Computed values

| Crystal | Symmetry | Case | Functional | Remark | Result | lab value |
|---|---|---|---|---|---|---|
| SrCaSi | F$\bar{4}$3m, no. 216 | - | PBEsol0 | - | K$_0$ 36 GPa | - |
| Na2CaGe6O14 | C2 | - | r²SCAN | - | EFG V$_{zz}$ (Na) 0.71 ×10²¹ V/m²; EFG asymmetry parameter η at the Na site 0.73; unsigned quadrupole coupling constant (QCC) of Na 1.78 MHz; highest pure quadrupole resonance frequency of sodium 0.969 MHz; EFG V$_{zz}$ (Ca) 3.56 ×10²¹ V/m²; EFG asymmetry parameter η at the Ca site 0.65 | - |
| RuRh$_3$Ga$_4$ | P4/mmm, no. 123 | - | r²SCAN | - | elastic modulus c$_{11}$ 344 GPa; elastic modulus c$_{12}$ 155 GPa; elastic modulus c$_{13}$ 150 GPa; elastic modulus c$_{33}$ 349 GPa; elastic modulus c$_{44}$ 93.9 GPa; elastic modulus c$_{66}$ 97.3 GPa | - |
| BaZn$_2$(AsO$_4$)$_2$ | P2$_1$/c, no. 14 | vacant O site, on the 4e position, fractional coordinates 0.44, 0.64, 0.62 | HSE | further charges may be stable | (2+/0) defect level above the top of the valence band 2.07 eV; (2+/0) defect level below the bottom of the conduction band 3.12 eV | - |
| γ-Si3N4 | Fd-3m | - | HSE | - | min. optical phonon freq. at Γ (imag. as negative) 323.1 1/cm | - |
| Hf$_2$Si$_{0.5}$Ni$_{0.5}$ | I4/mcm, no. 140 | random mixed crystal | r²SCAN | - | atomic volume 18.2 Å^3/atom | - |
| HfZr$_2$GeO$_8$ | I$\bar{4}$2m, no. 121 | - | HSE | - | theoretical E$_{gap}$ 5.83 eV | - |
| Ru2TiGe | Fm-3m | holes | r²SCAN with spin–orbit coupling | The undoped crystal's own electrons and holes change the coefficient by 10 μV/K or more up to 10¹⁹ per cm³ at 300 K, up to 10¹⁹ at 600 K and up to 10²⁰ at 900 K, and the second set's often at heavier doping and lower temperature too. Those values hang on the gap, and on giving electrons and holes the same relaxation time. HSE06 gives these bands a gap of 0.69 eV | maximum S²σ/τ at room temperature 5.7 ×10¹⁰ W/(m K² s); maximum S²σ/τ at 600 K 15 ×10¹⁰ W/(m K² s); maximum S²σ/τ at 900 K 24 ×10¹⁰ W/(m K² s) | - |
| GdMgPt | P$\bar{6}$2m, no. 189 | - | r²SCAN | - | dip position in the reflection spectrum 670 nm; reflectance at the local minimum of the reflection spectrum 55 % | - |
| Co3O2F4 | P21/c | - | r²SCAN+U | - | 1D u$_{rms}$(Co) at 0 K 0.039 Å; 1D u$_{rms}$(O) at 0 K 0.056 Å; 1D u$_{rms}$(F) at 0 K 0.060 Å | - |
| Ba$_2$GeTe$_2$S$_2$ | P2$_1$/m, no. 11 | - | r²SCAN+rVV10 | - | atomic volume 31.8 Å^3/atom | - |
| MgTaRh$_2$ | Fm$\bar{3}$m, no. 225 | - | r²SCAN | elastically unstable | elastic modulus c$_{11}$ 166 GPa; elastic modulus c$_{12}$ 221 GPa; elastic modulus c$_{44}$ 90.2 GPa | - |
| BaCa2Au2 | Cmc21 | - | PET-MAD-S 1.6 (machine-learned potential) | - | G$_H$ 11.23 GPa; aggregate Young's modulus Y (VRH) 30.44 GPa; VRH Poisson's ratio 0.356; polycrystalline P-wave velocity 2.781 km s⁻¹; aggregate shear-wave velocity V$_S$ 1.316 km s⁻¹; Θ$_D$ (elastic) 139.8 K | - |
| TlAg$_3$F$_7$ | Cm, no. 8 | - | r²SCAN | - | total spin mag. moment incl. SO coupling 0.96 μB per formula unit | - |
| BaLaTe$_2$ | R$\bar{3}$m, no. 166 | +1% equibiaxial strain in (0001) | GGA-PBEsol | - | min. optical phonon freq. at Γ (imag. as negative) 86.09 1/cm | - |
| In$_3$Al$_2$AsSb$_4$ | R3m, no. 160 | under an applied pressure of 2 GPa | LDA | without LO-TO splitting | highest phonon wavenumber at q = 0 (without LO–TO splitting) 365 1/cm | - |
| Ba2LuBiO6 | C2/m | neutral Ba vacancy, 30-atom cell, from the pure elements | HSE | doubtful: it includes the strain energy of another functional's geometry | energy of formation 10.71 eV | - |
| Nb$_2$Mo$_3$Se$_{10}$ | Cm, no. 8 | isolated sheet, 1-layer | r²SCAN+D3(BJ) | - | cleaving energy 0.48 J m⁻² | - |
| fluorite-type cobalt disilicide | Fm$\bar{3}$m, no. 225 | substitutional Cd on the Co site, 1-in-16 replacement | HSE | - | ΔE$_{sub}$ 3.60 eV | - |
| strontium scandate (SrSc$_2$O$_4$) | Cmcm, no. 63 | - | r²SCAN | - | modulus of rigidity 85.9 GPa; elastic modulus (E) 217 GPa; Poisson's ratio ν 0.27; ρ 4.56 g/cm^3; incompressibility K 155 GPa; universal anisotropy index (5G_V/G$_R$ + K$_V$/K$_R$ − 6) 0.26 | SrSc2O4 (Pnma): density 4.59 g/cm³ |
| lithium metagermanate (Li$_2$GeO$_3$) | Cmc2$_1$, no. 36 | substitutional Sb on the Ge site | r²SCAN with HSE06 band edges | further charges may be stable | emission FWHM at room temperature for hole capture in charge state -1 0.70 eV | - |
| zircon-type yttrium chromate(V) | - | (100) surface plane, terminated by O over YCrO$_2$ | r²SCAN | - | work function Φ 5.06 eV | - |
| yttrium heptatantalate (YTa$_7$O$_{19}$) | P$\bar{6}$c2, no. 188 | +0.5% equibiaxial strain in (0001) | HSE | - | theoretical E$_{gap}$ 4.82 eV | - |
| Na3I2Br | Immm | - | r²SCAN+rVV10 | - | energy above hull (E$_{hull}$) 11 meV per atom; E$_{coh}$ 2.87 eV atom⁻¹; ρ 3.67 g/cm^3; ΔH$_f$ (incl. SOC) -1.559 eV atom⁻¹ | - |
| CsPd6Ir3Te18 | P-31m | - | r²SCAN+rVV10 | - | ρ 8.29 g/cm^3; E$_{compound}$ − E$_{competing}$ phases 31 meV per atom; E$_{coh}$ 3.78 eV atom⁻¹; total density of states (TDOS) at E$_F$ 0.40 per eV per atom | - |
| HgPo | Fm-3m | - | r²SCAN+rVV10 | - | elastic modulus c$_{11}$ 92.7 GPa; elastic modulus c$_{12}$ 34.7 GPa; elastic modulus c$_{44}$ 11.4 GPa | - |
| SrSc2HfO6 | R-3 | - | HSE | - | theoretical direct gap E$_g$,dir 6.249 eV | - |
| SmBiO$_3$ | C2/m, no. 12 | - | r²SCAN | - | formation enthalpy -2.51 eV atom⁻¹ | - |
| FeNiP | I$\bar{4}$m2, no. 119 | - | r²SCAN | - | unscreened Drude plasma energy 2.59 eV; lowest unscreened intraband plasma energy over electric-field directions 1.63 eV; energy of the lowest plasmon mode 21.52 eV; plasmonic figure of merit −ε′/ε″ at 633 nm 0.04; solar absorptance α$_s$ (opaque) 42 %; light transmittance τ$_v$ of a 10 nm layer 22 % | - |
| CaPS$_3$ | R$\bar{3}$, no. 148 | isolated sheet, 1-layer | r²SCAN+D4 | - | hole eff. mass (directional harmonic avg.) 1.976 mₑ | - |
| TlPmGeBr$_6$ | P312, no. 149 | - | r²SCAN+rVV10 | - | electron density-of-states effective mass 4.4 mₑ; N$_c$ at room temperature 2.3e+20 cm⁻³; energy separation between the two lowest conduction bands 0.06 eV; effective hole mass 1.4 mₑ; effective hole mass for density of states calculations 1.5 mₑ; valence-band effective DOS at room temperature 4.6e+19 cm⁻³ | - |
| RbYS2 | R-3m | F on S's site, in the growth that favours it most | r²SCAN+rVV10 with HSE06 band edges | - | energy of formation for net charge +1 with the electron chemical potential at the VBM -1.98 eV; energy of formation for net charge 0 with the electron chemical potential at the VBM 1.22 eV | - |